Simulation summary

When KZn4AsP2 in R-3m is calculated with PBEsol, the formation energy from the elements is -0.3 eV per atom.
We ran r2SCAN on ThSi2-type BaGe2 in I41/amd and found that its formation energy from the elements is -0.6 eV per atom.
When In4AlGa3As4Sb4 in R3m, #160 is calculated with PET-MAD-S 1.6 (machine-learned potential), the formation energy from the elements is -0.3 eV per atom.
When K5Na5Ga2O8 in Pmc21, #26 is calculated with r2SCAN, the formation energy from the elements is -1.7 eV per atom.
When HfZrCN in P3m1 is calculated with PBEsol, the formation energy from the elements is -1.3 eV per atom.
We ran r2SCAN on TaNi4P2 in P42/mnm and found that its formation energy from the elements is -0.6 eV per atom.
When HgTaO3 in Amm2, #38 is calculated with HSE06, the formation energy from the elements is -1.8 eV per atom.
We ran r2SCAN on LuAl3(BO3)4 in R32, #155 and found that its formation energy from the elements is -3.1 eV per atom.
We ran r2SCAN on NaCaSb in Pnma, #62 and found that its formation energy from the elements is -1.0 eV per atom.
We ran r2SCAN on PbZnB2O5 in C2, #5 and found that its formation energy from the elements is -2.1 eV per atom.
When Al5InN6 in C2/m, #12 is calculated with vdW-DF-cx, the formation energy from the elements is -1.2 eV per atom.
When rock-salt SrS in Fm-3m, #225 is calculated with r2SCAN, the formation energy from the elements is -2.5 eV per atom. Measurements on SrS (Fm-3m) find a formation enthalpy of -453 kJ/mol.
We ran PBE on WMoN2 in Pmm2 (remark: doubtful: it includes the strain energy of another functional's geometry) and found that its formation energy from the elements is -0.2 eV per atom.
We ran r2SCAN+rVV10 on Mg3PN in R-3c, #167 and found that its formation energy from the elements is -0.9 eV per atom.
When RaOs2O6 in Amm2, #38 is calculated with r2SCAN, the formation energy from the elements is -1.6 eV per atom.
We ran r2SCAN on NaAsF6 in Fm-3m, #225 and found that its formation energy from the elements is -2.6 eV per atom.